At the PET-OMAD-S (machine-learned potential) level, TaMoN (P4/nmm) shows a lowest optical phonon frequency at Γ (imaginary shown as negative) of 119.3 cm⁻¹, a mean linear expansion coefficient α at 300 K of 4.327 ×10⁻⁶ K⁻¹, a Gruneisen gamma at 300 K of 1.429, a Cp (300 K) of 61.38 J/(mol K) and an entropy at 298.15 K of 66.36 J/(mol K).
At the PET-OMAD-S (machine-learned potential) level, gudmundite (FeSbS) shows a lowest optical phonon frequency at Γ (imaginary shown as negative) of 104.0 cm⁻¹, a mean linear expansion coefficient α at 300 K of 9.025 ×10⁻⁶ K⁻¹, a Gruneisen gamma at 300 K of 1.561, a Cp (300 K) of 66.63 J/(mol K) and an entropy at 298.15 K of 73.08 J/(mol K).
According to GGA-PBEsol, orthorhombic Ga₂SSe₂ (Imm2) has a lowest optical phonon frequency at Γ (imaginary shown as negative) of 79.25 cm⁻¹, a one-third of the trace of the high-frequency dielectric tensor of 7.501, a mean linear expansion coefficient α at 300 K of 9.758 ×10⁻⁶ K⁻¹, a Gruneisen gamma at 300 K of 0.560, a Cp (300 K) of 116.35 J/(mol K) and an entropy at 298.15 K of 172.25 J/(mol K).
As measured, SnS (Pnma) at ambient pressure has a heat capacity of 11.8 cal/(mol K) (298 K). As measured, SnS (orthorhombic, Pnma) at ambient pressure has a standard entropy of 77 J/(mol K) (298 K). As measured, SnS (α, Pnma) at ambient pressure has a linear thermal expansion coefficient of 14.1 10⁻⁶/K (300 K, average over axes). According to GGA-PBEsol, α-tin monosulfide (SnS) (Pnma) (at 4.5 GPa) has a lowest optical phonon frequency at Γ (imaginary shown as negative) of 34.19 cm⁻¹, a mean linear expansion coefficient α at 300 K of 10.01 ×10⁻⁶ K⁻¹, a Gruneisen gamma at 300 K of 1.040, a Cp (300 K) of 47.68 J/(mol K) and an entropy at 298.15 K of 73.96 J/(mol K).